DFT results

When K5AuAs2 (space group R-3m) is calculated with MACE-MPA-0+D3(BJ) (machine-learned potential), the elastic stiffness c44 is 3.92 GPa, the Poisson's ratio (Voigt–Reuss–Hill average) is 0.336, the polycrystalline longitudinal sound velocity is 3.009 km s⁻¹, the polycrystalline transverse sound velocity is 1.494 km s⁻¹ and the Debye characteristic temperature from elastic data is 160.5 K.
We ran HSE06 on N on the O site in a-Al2O3 (site-to-site average) (remark: this method missed its lab check; a learned potential made the glass) and found that its E_vert(0→-1) referenced to the valence band maximum is 3.98 eV, its energy separation from the vertical 0 → -1 level up to the conduction band edge is 1.48 eV, its E_vert(-1→0) referenced to the valence band maximum is 0.84 eV and its energy separation from the vertical -1 → 0 level up to the conduction band edge is 4.61 eV.